First-principles data

1. Rb2XeF8 in Imm2: r2SCAN shifted to the HSE06 gap refractive index n (λ → ∞) 1.68, ε∞ 2.81, index of refraction at 589 nm 1.72, long-wavelength birefringence 0.054, Δn at 589 nm 0.045, Abbe number Vd 21
2. LiAgInF5 in C2/c: r2SCAN shifted to the HSE06 gap RI at 589 nm (7° from the c axis) 1.50, index of refraction at 589 nm approximately perpendicular to the bc-plane 1.51, index of refraction for b-polarized light (589 nm) 1.51
3. MgCdSe2 in P-4m2: DFT-PBEsol formation energy from the elements -0.9 eV per atom
4. low-temperature argyrodite Li6PS5I: DFT-r2SCAN E_hull 0.0 meV atom⁻¹, energy of cohesion 3.45 eV per atom, volumetric mass density 2.28 g/cm3, ΔEf with SOC -1.228 eV per atom
5. Sr3Au4In4 in Immm: DFT-r2SCAN partial DOS of Sr 4d states at EF per eV and Sr atom 0.38, partial DOS of Au 5d states at EF per eV and Au atom 0.050, partial DOS of In 5s states at EF per eV and In atom 0.055, partial DOS of In 5p states at EF per eV and In atom 0.38
6. Li18Cd11In2Sn9S39 in P1: DFT-r2SCAN formation energy from the elements -1.0 eV per atom
7. Zr2GaC in R-3m: DFT-r2SCAN plasma energy ħω_p along a 4.8 eV, plasma energy along the c axis 2.8 eV
8. MnPS3 in C2/m: revPBE+D3 (remark: D3 may have made this false) formation energy from the elements -0.5 eV per atom
9. Hf3Ni2Cu4 in P-62m: DFT-r2SCAN lightness (L*) 75, a* (CIELAB colour) 2, color parameter b* -3, C* 4
10. La5MgIn6 in Immm: DFT-r2SCAN 44 component of the elastic stiffness tensor in Voigt notation 34.8 GPa, 55 component of the elastic stiffness tensor in Voigt notation 5.1 GPa, 66 component of the elastic stiffness tensor in Voigt notation 36.5 GPa
11. Ni4Rh2Pt3 in C2/m: DFT-r2SCAN average Ni Bader charge 0.33 e, average Rh Bader charge 0.03 e, average Pt Bader charge -0.45 e
12. Y2Pd6B in R-3m: DFT-r2SCAN absorption cross section per unit volume of a small sphere in water from 400 to 700 nm 13 μm²/μm³, absorption cross section per unit volume of a small sphere in water from 700 to 1350 nm 5.7 μm²/μm³
13. CaZn3O4 in Cm, lanthanum substituting for calcium: DFT-HSE06 (0/+1) CTL above the VBM 2.98 eV, (0/+1) CTL below the CBM 0.04 eV
14. α-ZnP2 in P43212, electrons: r2SCAN + spin-orbit coupling S at carrier concentration 1e+18 cm⁻³ and T = 900 K -668 uV/K, S at carrier concentration 1e+19 cm⁻³ and T = 900 K -470 uV/K, S at carrier concentration 1e+20 cm⁻³ and T = 900 K -276 uV/K, S at carrier concentration 1e+21 cm⁻³ and T = 900 K -120 uV/K
15. stannite Cu2ZnSiTe4, P = 6 GPa: DFT-PBEsol volume 24 Å^3/atom
16. Ru5Ir in P-62m: DFT-r2SCAN average interband ε₂ between 800 and 2500 nm 39
17. Ca2FePt4Ge3 in P-4m2: r2SCAN + spin-orbit coupling orbital contribution to the Ca magnetic moment with spins oriented along the c axis -0.003 μB, orbital contribution to the Fe magnetic moment with spins oriented along the c axis 0.063 μB, calcium orbital moment m_orb for S ∥ a -0.002 μB, iron orbital moment m_orb for S ∥ a 0.050 μB
18. Ag3Ga2Sn in Cmcm: DFT-r2SCAN unscreened Drude plasma energy 6.76 eV, minimum principal-axis bare plasma energy ħω_p,min 6.28 eV, energy of the lowest plasmon mode 11.62 eV, −ε′/ε″ (633 nm) 1.1, fraction of incident sunlight absorbed by an opaque specimen 22 %, visible light transmittance of a 10 nm film 20 %
19. V3Ga2C in P4_132: DFT-r2SCAN (remark: metallic, and in good metals electrons carry most of the heat) ratio of bulk modulus to shear modulus 1.65, longitudinal wave velocity 7.28 km/s, transverse wave speed cT 4.22 km/s, mean sound velocity vm 4.68 km/s, Debye characteristic temperature 608 K, minimum lattice thermal conductivity κ_min 1.7 W/m-K
20. RbKF6 in C2/m: DFT-r2SCAN volume 20 Å^3/atom
21. Ni4Ag4Ge in I4/mmm: DFT-r2SCAN frequency of the lowest Γ-point optical mode (negative values denote imaginary frequencies) 50.09 1/cm
22. CdHgSTe in P3m1, +1.5% biaxial strain in the (11-20) plane: DFT-PBEsol (remark: without LO-TO splitting) maximum zone-center phonon frequency (no LO-TO splitting) 235 1/cm
23. NaAl(PO4)F in C2/c: DFT-r2SCAN one-dimensional rms displacement of Na atoms at 298 K 0.123 Å, one-dimensional rms displacement of Al atoms at 298 K 0.062 Å, one-dimensional rms displacement of P atoms at 298 K 0.057 Å, one-dimensional rms displacement of O atoms at 298 K 0.076 Å, one-dimensional rms displacement of F atoms at 298 K 0.078 Å
24. Ni6FeO7 in C2: r2SCAN+U maximal altermagnetic spin-splitting energy 1.31 eV, average AM spin splitting 0.457 eV, energy of the lowest non-altermagnetic order relative to the lowest altermagnetic order 1.5 meV per magnetic atom